DFT results

Q: What does r²SCAN+rVV10 give for orthorhombic Hg₂MgSe₂S (Cmc2₁)?
A: The effective mass of holes in the a direction is 0.52 m0, the effective mass of holes in the b direction is 1.0 m0 and the c-axis hole effective mass is 1.7 m0.

Q: What does r²SCAN+U+rVV10 give for TlCaCo2Br8 (P-1)?
A: The hole effective mass along a direction 16° from [111̄] is 2.9 m0, the effective mass of holes at 22° to the ac-plane normal is 8.5 m0 and the hole mass 17° off the a-axis is 20 m0.

Q: What does r²SCAN+U give for 6H-B NiBa₃Sb₂O₉?
A: The hole eff. mass (ab plane) is 1.9 m0.

Q: What does r2SCAN give for monoclinic YHo₂K₃O₆ (C2/m)?
A: The effective mass of holes in the a direction is 1.6 m0, the effective mass of holes in the b direction is 1.7 m0 and the m_h* (⊥ ab plane) is 7.2 m0.